junction between GaSb0.5625As0.4375 and Al0.25Ga0.75As0.5Sb0.5 on a (001) In0.1875Al0.8125As substrate by HSE06 + spin-orbit coupling → electron barrier from the first layer into the second 0.148 eV, hole barrier from the first layer into the second 0.196 eV, calculated first layer's gap 0.774 eV, calculated second layer's gap 1.12 eV